Computed values

Hf4Mn2Fe5Co in C2/m / PBEsol+DMFT / electronic specific-heat coefficient γ: 67.20 mJ/(mol K²)
RuCoNiAl3 in P4mm / PBEsol+DMFT / electronic specific-heat coefficient γ: 5.622 mJ/(mol K²)
Ni2AgIn2, (0001) film, about 10 Å thick (on the ordered crystal's own axes) / PBEsol+DMFT / electronic specific-heat coefficient γ: 7.915 mJ/(mol K²)
Al12Ti in Im-3, No. 204 / PBEsol+DMFT / electronic specific-heat coefficient γ: 19.27 mJ/(mol K²)